First-principles data

Within PBEsol+D3(BJ), LaAgIn5 in P4/mmm is found to have a volume of the conventional unit cell (Z = 1) of 166.8 Å³.